First-principles data

GaAsO4 (C2221) was studied in HSE06, where its magnetic moment equals 0.00 μB/formula unit. Within PBEsol, Y₂Co₄In₃ (P3̄m1, no. 164) (remark: another spin order may be lower) is found to have a net moment of 3.06 μB/formula unit. Within r2SCAN, Al₂CS (I4̄2d, no. 122) is found to have a magnetic moment of 0.00 μB/formula unit. TaV₃O₈ (Immm, no. 71) was studied in r2SCAN+U, where its magnetic moment per formula unit equals 4.00 μB. Within r2SCAN+rVV10, BaSiOS₂ (Ama2, no. 40) is found to have a total spin moment of 0.00 μB per formula unit. Co₃Ge₂ (P6̄m2, no. 187) was studied in LDA (remark: other calculations of this phase find no net moment), where its net moment m per formula unit equals 1.48 Bohr magnetons. β-FeMoO4 (C2/m) was studied in r2SCAN+U+rVV10, where its total magnetic moment per formula unit equals 0.00 μB. Within r2SCAN, Ba3Al2O5Cl2 (I4/mmm) is found to have a net magnetic moment of 0.00 μB/formula unit. BaHo2PdO5 (P4/mbm) was studied in PBEsol (remark: other calculations of this phase find no net moment), where its net moment per formula unit equals 8.00 μB. Cd₃SeS₂ (Fdd2, no. 43) was studied in r2SCAN, where its magnetic moment equals 0.00 μB/formula unit. Mg₄Ga₂N (I4₁/amd, no. 141) was studied in r2SCAN, where its magnetic moment per formula unit equals 0.00 μB. Within r2SCAN+U, TlCuO (Cccm, no. 66) is found to have a magnetic moment of 0.00 μB/formula unit. Within LDA, BaVCl₆ (R3̄, no. 148) (remark: another spin order may be lower) is found to have a total spin moment of 1.00 μB per formula unit. Within r2SCAN, Lu₃Pd₃Tl₂Ga (Amm2, no. 38) is found to have a total magnetic moment of 0.00 μB/formula unit. Within r2SCAN, In₅As₃S₃ (Pmm2, no. 25) is found to have a magnetic moment per formula unit of 0.00 μB. YAP (yttrium monoaluminate) was studied in r2SCAN, where its magnetic moment per formula unit equals 0.00 μB.